DFT results

When O vacancy in Dy2O3 (Ia-3) is calculated with HSE, the zero-phonon line (ZPL) for hole capture at q = +1 is 3.07 eV, the lattice reorganization energy λ (h⁺ capture, initial q = +1) is 0.99 eV, the mean energy of the phonons coupled to hole capture by a centre of charge +1 is 47 meV, the Huang–Rhys factor S (lower bound, hole capture, q = +1) is 20.9, the classical barrier ΔEb for non-radiative hole capture in the +1 charge state is 1.10 eV and the Eem (radiative h⁺ capture, initial charge +1) is 2.09 eV. When RbTlCO3 (C2/m, No. 12) is calculated with r²SCAN, the E above hull is 4 meV per atom, the cohesive energy is 4.71 eV per atom, the density ρ is 4.91 g/cm³ and the heat of formation with spin-orbit effects included is -1.527 eV per atom. We ran r²SCAN on Be5Se2Te3 (I-4m2, No. 119) and found that its effective mass of electrons is 0.41 m_0. We ran r²SCAN+rVV10 on PbSn2Po3 (Immm, No. 71) and found that its imaginary part of the interband dielectric function at 0.5 eV is 18, its imaginary part of the interband dielectric function at 0.75 eV is 31, its imaginary part of the interband dielectric function at 1 eV is 55, its imaginary part of the interband dielectric function at 1.25 eV is 101, its imaginary part of the interband dielectric function at 1.5 eV is 107 and its imaginary part of the interband dielectric function at 2 eV is 38. We ran r²SCAN on DyErY2N4 (P2/m, No. 10) and found that its electron effective mass for density of states calculations is 0.59 m_0, its effective DOS Nc (T = 300 K) is 1.1e+19 cm^-3, its CB1–CB2 separation is 0.00 eV, its effective mass of a hole (m*h) is 0.51 m_0, its effective hole mass for density of states calculations is 1.2 m_0 and its valence band effective density of states Nv at 300 K is 3.3e+19 cm^-3. We ran r²SCAN+D3(BJ) on C18H10Cl2As2O4 (P21/c) and found that its softest optical mode frequency at q = 0 (negative if unstable) is 27.30 cm⁻¹. When Ce2AmN3 (Immm, No. 71) is calculated with r²SCAN, the magnitude of the Ce spin magnetic moment with spin-orbit coupling is 0.38 μ_B and the magnitude of the Am spin magnetic moment with spin-orbit coupling is 5.49 μ_B. When a neutral Ag_{i} center in Au3Ag (Cmmm, No. 65) (32-site supercell, μ_Au at the Au-rich limit) is calculated with r²SCAN, the energy of formation is 3.6 eV. We ran HSE on a Cl_{O} center in BeSeO3·H2O (P212121, No. 19) (site 4a: 0.23 0.42 0.14) and found that its (+/-) charge transition level above the VBM is 3.62 eV and its (+/-) charge transition level below the CBM is 2.96 eV. When Y2SeH4 (R-3m, No. 166) (at the lattice parameters of La2SeH4) is calculated with HSE, the calculated band gap is 2.1 eV. When hexagonal Lu2O3 is calculated with r²SCAN, the Bader partial charge averaged over Lu sites is 2.17 e and the Bader partial charge averaged over O sites is -1.45 e. We ran r²SCAN on NaCm(SO4)2 (P-1, No. 2) and found that its Bader volume averaged over Na sites is 9.1 Å^3, its mean atomic basin volume of curium from Bader analysis is 16.3 Å^3, its Bader volume averaged over S sites is 3.4 Å^3 and its Bader volume averaged over O sites is 15.0 Å^3. We ran r²SCAN with HSE06 band edges on O vacancy in BaAl4O7 (Pnma) (site 8d at 0.11 0.61 0.65, in the growth that favours it most) (remark: further charges may be stable) and found that its formation energy ΔEf with the Fermi level at the center of the bandgap is -1.05 eV. When La4RuSeS2 (P2/m) is calculated with r²SCAN+rVV10, the zz component of the Ru electric-field-gradient tensor in its principal axis system is 13.4 ×10²¹ V/m², the η of the EFG at Ru is 0.11, the Ru NQCC (absolute value) is 149 MHz, the position of the highest-frequency peak in the ruthenium NQR spectrum is 44.5 MHz, the zz component of the Se electric-field-gradient tensor in its principal axis system is -3.77 ×10²¹ V/m² and the η of the EFG at Se is 0.67. When LiTl2NbS4 (Fddd, No. 70) is calculated with HSE, the calculated band gap is 2.8 eV. We ran r²SCAN on NbPdCu (P-6m2) and found that its imaginary part of the interband dielectric function at 0.5 eV is 41, its imaginary part of the interband dielectric function at 0.75 eV is 27, its imaginary part of the interband dielectric function at 1 eV is 25, its imaginary part of the interband dielectric function at 1.25 eV is 26, its imaginary part of the interband dielectric function at 1.5 eV is 31 and its imaginary part of the interband dielectric function at 2 eV is 21. When Ca3Au4Zn7 (C2/m, No. 12) is calculated with r²SCAN, the 44 component of the elastic stiffness tensor in Voigt notation is 36.2 GPa, the 55 component of the elastic stiffness tensor in Voigt notation is 20.9 GPa, the 66 component of the elastic stiffness tensor in Voigt notation is 23.4 GPa, the 15 component of the elastic stiffness tensor in Voigt notation is -5.8 GPa, the 25 component of the elastic stiffness tensor in Voigt notation is -4.9 GPa and the 35 component of the elastic stiffness tensor in Voigt notation is 4.5 GPa. We ran HSE on La2ZnSnO6 (P21/c) and found that its net magnetization is 0.0 μB/atom. We ran r²SCAN shifted to the HSE06 gap on B2 KF and found that its direct absorption onset at α = 10 μm⁻¹ is 9.77 eV, its α at 589 nm (direct transitions only) is 0.00 per μm and its photovoltaic efficiency limit of a 0.5 μm film from direct optical transitions is 0.0 %. We ran r²SCAN+U on K3U2NpO9 (P-3m1, No. 164) and found that its average volume per atom is 16 Å³/atom. When a F_{O} center in SiP2O7 (P63/m, No. 176) (lattice site 12i, frac. coords [0.06, 0.33, 0.09]) is calculated with r²SCAN with HSE06 band edges, the zero-phonon line (ZPL) for hole capture at q = -1 is 4.10 eV, the lattice reorganization energy λ (h⁺ capture, initial q = -1) is 1.69 eV, the mean energy of the phonons coupled to hole capture by a centre of charge -1 is 84 meV, the Huang–Rhys factor S (lower bound, hole capture, q = -1) is 20.2, the classical barrier ΔEb for non-radiative hole capture in the -1 charge state is 0.86 eV and the Eem (radiative h⁺ capture, initial charge -1) is 2.41 eV. We ran r²SCAN on TlAlF4 (I4/mcm, No. 140) and found that its Bader volume averaged over Tl sites is 26.4 Å^3, its Bader volume averaged over Al sites is 3.0 Å^3 and its Bader volume averaged over F sites is 13.2 Å^3. We ran r²SCAN on Pd2Bi (Cmcm) and found that its perceptual lightness L* is 83, its CIELAB a* is -3, its b* is 3 and its metric chroma C*ab is 4. We ran r²SCAN on La3PdO6 (R-3) and found that its logarithmic volume derivative of the magnetic moment is 0.05 and its bulk modulus B is 132 GPa. When Zn3AsP (P21/m, No. 11) is calculated with r²SCAN, the 11 component of the elastic stiffness tensor in Voigt notation is 56.2 GPa, the 12 component of the elastic stiffness tensor in Voigt notation is 40.3 GPa, the 13 component of the elastic stiffness tensor in Voigt notation is 30.6 GPa, the 22 component of the elastic stiffness tensor in Voigt notation is 133 GPa, the 23 component of the elastic stiffness tensor in Voigt notation is 18.1 GPa and the 33 component of the elastic stiffness tensor in Voigt notation is 43.0 GPa. We ran DFT-LDA on SrClBr (R-3m, No. 166) (-1% (11-20) biaxial strain) and found that its calculated smallest valence-to-conduction band gap at the same k-point is 4.486 eV. We ran Meep, on r²SCAN with the gap of HSE06 on ZrPtSn (F-43m, No. 216) and found that its wire grid polarizer contrast ratio at 365 nm is 44.0 dB and its wire-grid polarizer transmittance at 365 nm is 62 %. We ran r²SCAN+rVV10 on CdH2SeBr2 (Cmc21, No. 36) and found that its zz component of the Cd electric-field-gradient tensor in its principal axis system is 4.06 ×10²¹ V/m², its η of the EFG at Cd is 0.49, its zz component of the H electric-field-gradient tensor in its principal axis system is 1.50 ×10²¹ V/m², its η of the EFG at H is 0.07, its H NQCC (absolute value) is 0.104 MHz and its position of the highest-frequency peak in the hydrogen NQR spectrum is 0.080 MHz. When P-3m1 Ge2Sb2Te5(0001) on I41/amd TbAsO4(100) is calculated with r²SCAN+rVV10, the separation work is 0.33 J/m^2, the closest atomic contact across the interface is 3.14 angstrom and the interface dipole potential is -0.21 eV. We ran r²SCAN on CaNiCuGa2 (I-4m2, No. 119) (remark: metallic, and in good metals electrons carry most of the heat) and found that its ratio of bulk modulus to shear modulus is 3.93, its longitudinal sound velocity vL is 4.31 km s⁻¹, its shear wave velocity is 1.88 km s⁻¹, its average elastic wave velocity vm is 2.12 km s⁻¹, its Debye temp. is 245 K and its κ_min is 0.67 W/m·K. We ran r²SCAN+U on YBi2MnO6 (P1, No. 1) and found that its electron mass 4° off the a-axis is 1.3 m_0, its effective mass of electrons at an angle of 4° to the crystallographic b axis is 2.1 m_0 and its electron effective mass along a direction 2° from the reciprocal axis c* is 17 m_0. When Y2TaPdS6 (Pnma, No. 62) is calculated with r²SCAN+rVV10, the average volume per atom is 21 Å³/atom.